First-principles data

[r2SCAN] Al2Ba3F12 in Pnnm, orthorhombic: isochoric heat capacity CV at T = 50 K = 82 J/(mol K), isochoric heat capacity CV at T = 100 K = 182 J/(mol K), isochoric heat capacity CV at T = 200 K = 299 J/(mol K), isochoric heat capacity CV at T = 298 K = 352 J/(mol K), isochoric heat capacity CV at T = 600 K = 403 J/(mol K), isochoric heat capacity CV at T = 1000 K = 416 J/(mol K)